α-AlAsO<sub>4</sub> (0001) covered by cubic NdB<sub>6</sub> (111)
functional: r2SCAN+rVV10 with HSE06 band edges
remark: this method failed a lab check: a barrier's change between two metals on one substrate; 4f levels left out
φ<sub>Bn</sub>: 0.64 eV
φ<sub>Bp</sub>: 5.59 eV

zinc-blende GaSb (F-43m), Zn on Ga's site next to a vacancy of Ga
functional: HSE06 hybrid DFT
remark: the host may rearrange around Zn_Ga–v_Ga(0)
(0/2-) defect level above the top of the valence band: 0.24 eV
(0/2-) defect level below the bottom of the conduction band: 0.52 eV

Ba2ZrSnN4 (I-4)
functional: DFT (PBEsol)
lowest Γ-point phonon frequency excluding acoustic modes (imaginary reported as negative): 97.38 cm⁻¹
mean clamped-ion dielectric constant: 6.644
orientationally averaged refractive index in the long-wavelength limit: 2.578
extraordinary minus ordinary refractive index: -0.174

Cu2ZrSe3 (C2/m)
functional: r2SCAN meta-GGA
non-SOC r2SCAN band gap: 0.55 eV

cubic perovskite LaCuO<sub>3</sub>
functional: r2SCAN meta-GGA
scattering efficiency of the strongest Raman line: 0 ×10⁻⁹ per cm per sr
Raman efficiency summed over all modes: 0 ×10⁻⁹ per cm per sr

CaO2 (Pa-3)
functional: HSE06+BSE
E<sub>b</sub> (lowest direct exciton): 2.619 eV
energy of the lowest optically active exciton: 3.204 eV
BSE refractive index at 589 nm: 1.793
measured: CaO2 (tetragonal, I4/mmm): refractive index 1.895 (at 589 nm)

Sc<sub>3</sub>PtAl<sub>3</sub>Ge<sub>2</sub> (P-62m)
functional: r2SCAN meta-GGA
Bader volume averaged over Sc sites: 11.6 Å^3
Bader volume averaged over Pt sites: 36.1 Å^3
Bader volume averaged over Al sites: 8.9 Å^3
Bader volume averaged over Ge sites: 29.9 Å^3

Ti2NiPtGe2 (Pm)
functional: r2SCAN meta-GGA
hole effective mass along b: 1.1 m_e
hole effective mass along a: 1.5 m_e
out-of-plane hole effective mass (⊥ ab): 14 m_e